Simulation summary

We ran DFT-r2SCAN on BaAu2F12 (P-43m, #215) and found that its average electron effective mass is 6.10 m_0.

We ran DFT-PBEsol on Mg2AgAlSe4 (I-42m) (+1.6% biaxial strain in the (001) plane) and found that its lowest ω_opt(Γ) (< 0 if imaginary) is 43.28 cm-1, its relative permittivity ε_r (electronic contribution, averaged over directions) is 5.861, its long-wavelength refractive index n_∞ averaged over polarisation directions is 2.421 and its refractive index difference n_e − n_o is -0.081.